Within AM05, FeCo2Ni9 [P4/mmm] (at 4 GPa) is found to have a mean density of states in a window of roughly ±0.4 eV centred on E_F of 1.267 states/eV per atom, a spin polarization ratio near the Fermi energy of -69.24 % and a largest atomic spin magnetic moment of 2.752 Bohr magnetons.
Within HSE06, the Mg_In-P_In complex in cubic InP [F-43m, #216] is found to have a binding energy of the complex (Fermi level at the valence band maximum, positive = bound) of 0.60 eV, a binding energy of the complex (Fermi level in the middle of the gap, positive = bound) of 0.60 eV, a binding energy of the complex (Fermi level at the conduction band minimum, positive = bound) of 0.16 eV and a binding energy of the complex (neutral defects, positive = bound) of 1.46 eV.
Cu2Al2Se3S [C2, #5] was studied in r2SCAN, where its enthalpy of formation equals -0.80 eV per atom.
Within r2SCAN, LaRh5Si2 (121) [Immm, #71] is found to have an electron work function of 4.32 eV.
Within Boltzmann equation in r2SCAN, Mg2InN [P63/mmc] is found to have a coherence fraction κ_C/(κ_P + κ_C) at 300 K from r2SCAN BTE calculations of 0.92 % and a mean ratio of phonon line width to phonon frequency at 300 K (DFT-BTE, r2SCAN) of 4.21 %.
Co3Pt4Cu5 [P3m1] (-1.5% uniaxial strain along [11-20]) was studied in r2SCAN, where its atomic volume equals 12.9 Å³/atom.
La5Ir2Cu [I4/mcm, #140] was studied in r2SCAN, where its NN La–Ir separation equals 2.94 Å and its NN La–Cu separation equals 3.39 Å.
Within Stillinger-Weber (force field), CdHg3Zn4S8 [P3m1, #156] is found to have a VRH shear modulus G of 30.12 GPa, a VRH Young's modulus of 80.69 GPa, an elastic stiffness coefficient c11 of 131.4 GPa, an elastic stiffness coefficient c12 of 63.08 GPa, an elastic stiffness coefficient c13 of 58.98 GPa and an elastic stiffness coefficient c33 of 128.5 GPa.